compound & symmetry & method & result \\
\hline
hexagonal La$_3$TiBi$_5$ & #193 & r²SCAN & cell volume V (Z = 2) 542.0 Å³; volume per atom 30.11 Å³ \\
cubic perovskite caesium cadmium fluoride & - & PBE & cell volume V (5 atoms) 94.61 Å³ \\
K2PtCl6-type potassium hexachlorotitanate(IV) & - & PBEsol & cell volume V 921.6 Å³; number of atoms in the cell 36; volume per atom 25.60 Å³ \\
monoclinic Pd$_4$PtAg$_3$ & #6 & PBEsol & cell volume V 122.3 Å³; number of atoms in the cell 8 \\